{"compound": "ThB2C", "space_group": "R-3m, #166", "method": "Eliashberg theory (on r²SCAN's linear response, with PBEsol's spin-orbit correction)", "Sommerfeld coefficient γ in r2SCAN, with any correction for spin-orbit coupling [mJ/(mol K²)]": 1.91, "superconducting temperature by anisotropic Eliashberg theory in r2SCAN, with any correction for spin-orbit coupling [K]": 0.0, "electron-phonon coupling λ": 0.27, "superconducting temperature by isotropic Eliashberg theory in r2SCAN, with any correction for spin-orbit coupling [K]": 0.0, "product of λ and the phonons' mean square energy in r2SCAN, with any correction for spin-orbit coupling [meV²]": 670, "logarithmic mean energy of the phonons that couple in r2SCAN, with any correction for spin-orbit coupling [meV]": 32.8}
{"compound": "TaWN", "space_group": "P4/nmm, #129", "method": "Eliashberg theory (on r²SCAN's linear response, with PBEsol's spin-orbit correction)", "Sommerfeld coefficient γ in r2SCAN, with any correction for spin-orbit coupling [mJ/(mol K²)]": 2.08, "superconducting temperature by anisotropic Eliashberg theory in r2SCAN, with any correction for spin-orbit coupling [K]": 5.4, "electron-phonon coupling λ": 0.41, "superconducting temperature by isotropic Eliashberg theory [K]": 0.5, "spread of the superconducting gap over the Fermi surface in r2SCAN, with any correction for spin-orbit coupling [%]": 239, "London penetration depth without defects in r2SCAN, with any correction for spin-orbit coupling [nm]": 45}
{"compound": "CoNiSi4", "space_group": "P4/mmm, #123", "method": "r²SCAN with the coupling to phonons", "Sommerfeld coefficient γ in r2SCAN, with any correction for spin-orbit coupling [mJ/(mol K²)]": 2.98}
{"compound": "YScSe2", "space_group": "R3m", "method": "r²SCAN with the coupling to phonons", "Sommerfeld coefficient γ in r2SCAN, with any correction for spin-orbit coupling [mJ/(mol K²)]": 2.93}
{"compound": "Sc3Be2Si4", "space_group": "C2/m, #12", "method": "r²SCAN with the coupling to phonons", "Sommerfeld coefficient γ in r2SCAN, with any correction for spin-orbit coupling [mJ/(mol K²)]": 7.45}
{"compound": "V8Mo4Cr", "space_group": "C2/m", "method": "r²SCAN with the coupling to phonons", "Sommerfeld coefficient γ in r2SCAN, with any correction for spin-orbit coupling [mJ/(mol K²)]": 53.56}
{"compound": "Zr3Nb4Zn2", "space_group": "I4/mmm, #139", "system": "spin-orbit: if heavy", "method": "r²SCAN with the coupling to phonons", "Sommerfeld coefficient γ in r2SCAN, with any correction for spin-orbit coupling [mJ/(mol K²)]": 37.55}
{"compound": "La4P2Cl3", "space_group": "P-3m1, #164", "method": "r²SCAN with the coupling to phonons", "Sommerfeld coefficient γ in r2SCAN, with any correction for spin-orbit coupling [mJ/(mol K²)]": 16.11}
{"compound": "MnP-type palladium monogermanide", "space_group": "Pnma, #62", "method": "r²SCAN with the coupling to phonons", "Sommerfeld coefficient γ in r2SCAN, with any correction for spin-orbit coupling [mJ/(mol K²)]": 1.59}
{"compound": "NiPd2Te2", "space_group": "Ibam, #72", "method": "Eliashberg theory (on r²SCAN's linear response, with PBEsol's spin-orbit correction)", "Sommerfeld coefficient γ in r2SCAN, with any correction for spin-orbit coupling [mJ/(mol K²)]": 7.74, "superconducting temperature by anisotropic Eliashberg theory in r2SCAN, with any correction for spin-orbit coupling [K]": 0.2, "electron-phonon coupling λ": 0.403, "superconducting temperature by isotropic Eliashberg theory in r2SCAN, with any correction for spin-orbit coupling [K]": 0.2, "London penetration depth without defects in r2SCAN, with any correction for spin-orbit coupling [nm]": 69, "coherence length without defects in r2SCAN, with any correction for spin-orbit coupling [nm]": 2230}
{"compound": "Cu2ZnS6", "space_group": "Pnnm, #58", "system": "spin-orbit: if heavy", "method": "r²SCAN with the coupling to phonons", "Sommerfeld coefficient γ in r2SCAN, with any correction for spin-orbit coupling [mJ/(mol K²)]": 9.75}
{"compound": "BaPdGa6", "space_group": "P4/mmm, #123", "method": "r²SCAN with the coupling to phonons", "Sommerfeld coefficient γ in r2SCAN, with any correction for spin-orbit coupling [mJ/(mol K²)]": 8.09}
{"compound": "TiVC2", "space_group": "P-3m1, #164", "system": "spin-orbit: if heavy", "method": "r²SCAN with the coupling to phonons", "Sommerfeld coefficient γ in r2SCAN, with any correction for spin-orbit coupling [mJ/(mol K²)]": 6.36}
{"compound": "Li3MgPd2H12", "space_group": "P-4m2, #115", "system": "spin-orbit: if heavy", "method": "r²SCAN with the coupling to phonons", "Sommerfeld coefficient γ in r2SCAN, with any correction for spin-orbit coupling [mJ/(mol K²)]": 6.92}
{"compound": "HfZrN2", "space_group": "R-3m, #166", "method": "Eliashberg theory (on r²SCAN's linear response, with PBEsol's spin-orbit correction)", "Sommerfeld coefficient γ in r2SCAN, with any correction for spin-orbit coupling [mJ/(mol K²)]": 5.48, "superconducting temperature by anisotropic Eliashberg theory in r2SCAN, with any correction for spin-orbit coupling [K]": 13.5, "electron-phonon coupling λ": 0.87, "superconducting temperature by isotropic Eliashberg theory [K]": 12.7, "spread of the superconducting gap over the Fermi surface in r2SCAN, with any correction for spin-orbit coupling [%]": 47, "London penetration depth without defects in r2SCAN, with any correction for spin-orbit coupling [nm]": 35}
{"compound": "Rb3Ag", "space_group": "C2/m, #12", "system": "spin-orbit: if heavy", "method": "r²SCAN with the coupling to phonons", "Sommerfeld coefficient γ in r2SCAN, with any correction for spin-orbit coupling [mJ/(mol K²)]": 6.91}
{"compound": "La2SbO", "space_group": "P4/nmm, #129", "method": "Eliashberg theory (on r²SCAN's linear response, with PBEsol's spin-orbit correction)", "Sommerfeld coefficient γ in r2SCAN, with any correction for spin-orbit coupling [mJ/(mol K²)]": 7.61, "superconducting temperature by anisotropic Eliashberg theory in r2SCAN, with any correction for spin-orbit coupling [K]": 0.7, "electron-phonon coupling λ": 0.44, "superconducting temperature by isotropic Eliashberg theory [K]": 0.5, "London penetration depth without defects in r2SCAN, with any correction for spin-orbit coupling [nm]": 74, "coherence length without defects in r2SCAN, with any correction for spin-orbit coupling [nm]": 904}
{"compound": "ZrNb2C3", "space_group": "P63/mmc", "method": "r²SCAN with the coupling to phonons", "Sommerfeld coefficient γ in r2SCAN, with any correction for spin-orbit coupling [mJ/(mol K²)]": 6.49}
{"compound": "1T-platinum ditelluride", "method": "Eliashberg theory (on r²SCAN's linear response, with PBEsol's spin-orbit correction)", "remark": "relaxed again to a c axis 7% longer than its try's", "Sommerfeld coefficient γ in r2SCAN, with any correction for spin-orbit coupling [mJ/(mol K²)]": 3.69, "superconducting temperature by anisotropic Eliashberg theory in r2SCAN, with any correction for spin-orbit coupling [K]": 0.0, "electron-phonon coupling λ": 0.35, "superconducting temperature by isotropic Eliashberg theory in r2SCAN, with any correction for spin-orbit coupling [K]": 0.0}
{"compound": "Zr2InC MAX phase", "space_group": "P6_3/mmc, #194", "method": "r²SCAN with the coupling to phonons", "Sommerfeld coefficient γ in r2SCAN, with any correction for spin-orbit coupling [mJ/(mol K²)]": 2.89}
{"compound": "La3Ta2N6", "space_group": "I4/mmm, #139", "method": "Eliashberg theory (on r²SCAN's linear response, with PBEsol's spin-orbit correction)", "Sommerfeld coefficient γ in r2SCAN, with any correction for spin-orbit coupling [mJ/(mol K²)]": 4.40, "superconducting temperature by anisotropic Eliashberg theory in r2SCAN, with any correction for spin-orbit coupling [K]": 0.6, "electron-phonon coupling λ": 0.41, "superconducting temperature by isotropic Eliashberg theory [K]": 0.5, "London penetration depth without defects in r2SCAN, with any correction for spin-orbit coupling [nm]": 86, "coherence length without defects in r2SCAN, with any correction for spin-orbit coupling [nm]": 1199}
{"compound": "CuPtTe4", "space_group": "P2/m, #10", "method": "Eliashberg theory (on r²SCAN's linear response, with PBEsol's spin-orbit correction)", "Sommerfeld coefficient γ in r2SCAN, with any correction for spin-orbit coupling [mJ/(mol K²)]": 11.36, "superconducting temperature by anisotropic Eliashberg theory in r2SCAN, with any correction for spin-orbit coupling [K]": 3.8, "electron-phonon coupling λ in r2SCAN, with any correction for spin-orbit coupling": 0.77, "superconducting temperature by isotropic Eliashberg theory in r2SCAN, with any correction for spin-orbit coupling [K]": 2.9, "spread of the superconducting gap over the Fermi surface in r2SCAN, with any correction for spin-orbit coupling [%]": 94, "London penetration depth without defects in r2SCAN, with any correction for spin-orbit coupling [nm]": 69}